Simulation summary

formula  space group  system  theory  result
Ti2TaN2  R-3m  -  DFT (r2SCAN)  ΔE_f -1.33 eV atom⁻¹
Sr2CuO2Br  R-3m  Sr on Cu's site  DD-RSH-CAM  E(+/0) - E_VBM 4.34 eV; E_CBM - E(+/0) 1.18 eV; E(0/−) - E_VBM 4.75 eV; E_CBM - E(0/−) 0.77 eV
ReTeS  F-43m  p-type carriers  HSE06 + spin-orbit coupling  Seebeck coefficient α for a doping density of 1e+18/cm³ at 300 K 421 uV/K; Seebeck coefficient α for a doping density of 1e+19/cm³ at 300 K 228 uV/K; Seebeck coefficient α for a doping density of 1e+20/cm³ at 300 K 76 uV/K
Ca2Pd3As3  Immm  -  DFT (r2SCAN)  Bader volume averaged over Ca sites 13.9 Å3; Bader volume averaged over Pd sites 20.9 Å3; Bader volume averaged over As sites 22.5 Å3